DFT (PBEsol) predicts that CsRbAgAs [#11] has a cell volume V (Z = 2) of 268.9 Å³ and a volume per atom of 33.61 Å³.